{"formula": "Al₂SeS₂", "sg": "C2/m", "xc": "r²SCAN+rVV10", "minimum aluminum–sulfur bond distance d_min [angstrom]": 2.22, "minimum aluminum–selenium bond distance d_min [angstrom]": 2.40}
{"formula": "NaRuH₂Cl₈", "sg": "C2/m", "xc": "r²SCAN+rVV10", "hole mass along the b-axis [m_e]": 1.2, "a-axis hole effective mass [m_e]": 1.9, "mh* (∥ c) [m_e]": 28}
{"formula": "K₂ZrGe₂O₇", "sg": "C2/c", "case": "substitutional Al on the Ge site (Al_Ge)", "xc": "HSE", "remark": "further charges may be stable", "(0/-) CTL above the VBM [eV]": 1.31, "(0/-) CTL below the CBM [eV]": 4.63}
{"formula": "LiAsF₆", "sg": "R-3", "case": "hole transport", "xc": "r²SCAN + spin-orbit coupling", "remark": "The holes are so heavy that they may hop rather than move in bands, which the calculation assumes", "Seebeck coefficient at 900 K and a carrier concentration of 1e+18 cm⁻³ [uV/K]": 967, "Seebeck coefficient at 900 K and a carrier concentration of 1e+19 cm⁻³ [uV/K]": 770, "Seebeck coefficient at 900 K and a carrier concentration of 1e+20 cm⁻³ [uV/K]": 571, "Seebeck coefficient at 900 K and a carrier concentration of 1e+21 cm⁻³ [uV/K]": 372}